Y3Pt4In4 in Immm was studied in DFT (r2SCAN), where its plasma frequency equals 3.78 eV, its rms Fermi velocity equals 4.67 ×10⁵ m/s, its resistivity times mean free path equals 18.1 ×10⁻¹⁶ Ω m², its lowest plasma frequency equals 2.86 eV, its highest plasma frequency equals 4.77 eV and its resistivity times mean free path along best axis equals 11.1 ×10⁻¹⁶ Ω m². Free holes in In2GaAs3 in I-4m2 was studied in r2SCAN+SOC (remark: The undoped crystal's own electrons and holes change the coefficient by 10 μV/K or more up to 10¹⁹ per cm³ at 600 K and up to 10¹⁹ at 900 K, and the second set's often at heavier doping and lower temperature too. Those values, of which some even have their sign reversed, hang on the gap, and on giving electrons and holes the same relaxation time. r2SCAN usually makes a gap too narrow. HSE06 gives these bands a gap of 0.49 eV), where its Seebeck coefficient at 600 K (doping 1e+18 per cm³) equals -15 μV/K, its Seebeck coefficient at 600 K (doping 1e+19 per cm³) equals 325 μV/K, its Seebeck coefficient at 600 K (doping 1e+20 per cm³) equals 183 μV/K and its Seebeck coefficient at 600 K (doping 1e+21 per cm³) equals 76 μV/K.